Calculated properties

According to r²SCAN, InZn6Ca2 in P-3m1, trigonal has a free-carrier plasma frequency of 5.16 eV, a root mean square (RMS) electron velocity on the Fermi surface of 7.76 ×10⁵ m/s, a resistivity–mean free path product (ρλ) of 15.7 ×10⁻¹⁶ Ω m², a smallest intraband plasma frequency of 5.07 eV, an ω_p,max of 5.33 eV and a resistivity–mean free path product along the best axis of 14.2 ×10⁻¹⁶ Ω m².
At the GGA-PBEsol level, TlHSnF6 in P1, triclinic shows a lattice parameter a of 4.849 Å, a b of 5.475 Å and a lattice constant c of 5.901 Å.
At the r²SCAN level, InGa9Sn2 in P4/mmm shows a free-carrier plasma frequency of 8.55 eV, a root mean square (RMS) electron velocity on the Fermi surface of 12.4 ×10⁵ m/s, a resistivity–mean free path product (ρλ) of 8.74 ×10⁻¹⁶ Ω m², a smallest intraband plasma frequency of 6.33 eV, an ω_p,max of 9.47 eV and a resistivity–mean free path product along the best axis of 7.26 ×10⁻¹⁶ Ω m².
According to r²SCAN, the (10-1) face of CuMn2V3P6O24 in P1, triclinic has a surface formation energy of 0.70 J m⁻².
At the r2SCAN+U level, CoTi4P6O24 in R-3, rhombohedral (at 600 kelvin) shows a lattice contribution to the thermal conductivity parallel to a of 1.9 W m-1 K-1, a κ_ph ∥ b of 1.9 W m-1 K-1 and a κ_L,c of 1.5 W m-1 K-1.
At the r²SCAN level, In4Y3La4 in Immm, orthorhombic shows a V_zz(La) of -18.7 ×10²¹ V/m², an electric field gradient asymmetry η at the lanthanum nucleus of 0.23, an absolute value of the nuclear quadrupole coupling constant of lanthanum of 93.3 MHz and a highest nuclear quadrupole resonance frequency of lanthanum of 19.9 MHz.
At the r²SCAN level, NpHgAg2O6 in P-1, triclinic shows a magnetization M of 0.00 μ_B/atom.
According to r²SCAN, AlPt5Hf in P4/mmm, tetragonal has a R(450 nm) of 63 %, a R(550 nm) of 59 %, a R(633 nm) of 58 % and a R(650 nm) of 57 %.
At the HSE06 with spin–orbit coupling level, holes in Cd3BeSe4 in P-43m shows a maximum S²σ/τ at 300 K for abs(S) ≥ 100 μV/K of 9.8 ×10¹⁰ W/(m K² s).
At the r²SCAN level, GaRh2 in I4/mmm, tetragonal shows a CIELAB lightness L* of 84, a CIE 1976 a* coordinate of -4, a b* (CIELAB color) of 8 and a metric chroma C*_ab of 9.
According to r2SCAN with spin–orbit coupling, V4OF11 in P1, triclinic has a spin magnetization μ₀M of 0.41 T.
According to GW (G0W0 from r2SCAN), Ca2Ge7O16 in P-4b2 has a theoretical direct band gap of 6.03 eV, a quasi-particle pole strength at the valence band top of 0.79, a CBM quasiparticle weight Z of 0.84, a theoretical energy gap including spin-orbit interaction of 5.99 eV and a theoretical E_g^dir (with SOC) of 6.03 eV. When it is measured, the optical gap is 5.5 eV (powder, diffuse reflectance).
According to r²SCAN, BiSnHf6 in Pm-3, cubic has an atomic volume of 21.9 Å^3/atom.
According to r²SCAN, the (11-20) surface of Ba3SrIrO6 in R-3c (ending in 2 Ba over 2 O, from the bulk band edges) has an E_vac − E_VBM of 2.04 eV.
At the r²SCAN level, GaMgAg2F7 in Imma, orthorhombic shows an atomic volume of 12.9 Å^3/atom.
At the HSE level, PrSCl in P4/nmm, tetragonal shows a magnetization M of 0.67 μ_B/atom.
At the r²SCAN level, Y3CuSiS7 in P63 shows a largest electro-optic tensor element r_ij of 1.46 pm/V, a maximum electro-optic figure of merit n³r of 24.9 pm/V and a maximum n³r/ε with ε along the applied field of 1.47 pm/V.
At the GGA-PBEsol level, a neutral ruthenium-site vacancy (V_{Ru}) in RuMo2NbN4 in P3m1, trigonal (supercell of 32 atoms) shows a density of states N(E) averaged over approximately E_F ± 0.4 eV of 0.406 states/eV per atom.
At the r²SCAN level, In5Cu in P4/mmm, tetragonal shows a lattice parameter a of 3.201 Å, a lattice constant c of 13.57 Å, a volumetric mass density of 7.610 g/cc and a nearest-neighbor distance averaged over all atoms of 3.009 Å.
According to r²SCAN, PtNiMoTa in Pmmm, orthorhombic has a softest optical mode frequency at q = 0 (negative if unstable) of 121.8 1/cm.
According to r²SCAN, UCs2As2O9 in Pmmn, orthorhombic has an electron occupation of the 5p subshell per cesium atom of 6.0, a centre of gravity of the occupied Cs 5p states with respect to the top of the valence band of -5.57 eV, an electron occupation of the 6d subshell per uranium atom of 1.7, a centre of gravity of the occupied U 6d states with respect to the top of the valence band of -2.99 eV, an electron occupation of the 5f subshell per uranium atom of 2.6 and a centre of gravity of the occupied U 5f states with respect to the top of the valence band of -1.44 eV.
At the r²SCAN level, CaLaAgF6 in P3 shows an ordinary refractive index of 1.638 and a n_c of 1.647.
According to GGA-PBEsol, Rb2GeBr3Cl2I in P1, triclinic has a directionally averaged hole effective mass (harmonic mean) of 0.858 m_e, an arithmetic mean of the Voigt and Reuss shear moduli of 5.07 GPa, an aggregate Young's modulus Y (VRH) of 13.40 GPa, a frequency of the highest optical mode at Γ in the computed cell of 289.7 1/cm, a median of the optical transition energies of 5.555 eV and an energy relative to the Cm ordering with 60% unlike pairs of -3.225 meV atom⁻¹.
According to r²SCAN, CuCaGe in P-6m2, hexagonal has a bare Drude plasma energy of 5.24 eV, a smallest eigenvalue of the unscreened plasma frequency tensor of 4.43 eV, a lowest plasmon energy ħω_pl of 2.18 eV, an energy width of the transparent range above the plasmon of 0.20 eV and a solar absorptance α_s (opaque) of 41 %.
At the r²SCAN level, Pt9Cr2Mo in P4/mmm, tetragonal shows a resistivity × MFP, worst axis of 15.4 ×10⁻¹⁶ Ω m² and a current spin polarization of 26 %.
At the GGA-PBEsol level, Bi2FeBa3O9 in P-3m1, trigonal (+2.25% [11-20]/[1-100] shear strain) shows a magnetization M of 0.23 μ_B/atom.
According to r2SCAN+rVV10, YSb2 in Cmce, orthorhombic has a bare Drude plasma energy of 4.06 eV, a smallest eigenvalue of the unscreened plasma frequency tensor of 1.34 eV, a lowest plasmon energy ħω_pl of 15.30 eV, a solar absorptance α_s (opaque) of 45 %, a visible light transmission (VLT) through a 10 nm film of 34 % and a hyperbolic window width of 0.49 eV.
At the r²SCAN level, NiLaAsO in P4/nmm, tetragonal shows a shear modulus μ of 40 GPa and a Young's modulus of 104 GPa.
At the r2SCAN+rVV10 level, C6H10CdN4O8S2 in P21/c, monoclinic shows an electron effective mass m_e* along the c direction of 1.9 m_e, an electron effective mass m* parallel to the reciprocal axis a* of 4.7 m_e and an electron effective mass along the b axis of 5.2 m_e.
At the DFT-LDA level, ZrAgAl2 in P4/mmm shows a softest optical mode frequency at q = 0 (negative if unstable) of 110.0 1/cm.
At the r2SCAN+rVV10 level, the VSe2/single-layer GaS contact shows an unrelaxed W_sep of 0.241 J m⁻², a vertical distance between the monolayer and the surface of 3.496 Å, a WF of the contact of 5.230 eV and a VL shift on addition of the two-dimensional layer of -0.109 eV.
At the r²SCAN level, Ti3Si2 in P4/mbm, tetragonal shows a phonon free energy at 50 K of 51 meV atom⁻¹, a phonon free energy at 100 K of 50 meV atom⁻¹, a phonon free energy at 200 K of 42 meV atom⁻¹, a phonon free energy at 298 K of 24 meV atom⁻¹, a phonon free energy at 600 K of -70 meV atom⁻¹ and a phonon free energy at 1000 K of -252 meV atom⁻¹.